1. CaCuBeSi2 (space group I-4m2): r²SCAN+rVV10 unit cell volume 154.0 Å³, number of formula units Z 2, volume per atom 15.40 Å³
2. orthorhombic RbCaInTe3 (space group Cmcm): r²SCAN+rVV10 volume of the conventional unit cell 885.8 Å³, number of atoms in the cell 24
3. W4Se3Te5 (space group Cm): rev-vdW-DF2 unit cell volume 570.8 Å³, number of formula units Z 2
4. rhombohedral Al4PAsSb2 (space group R3m): PBE unit cell volume (hexagonal axes) 625.3 Å³, number of formula units Z 3, volume per atom 26.05 Å³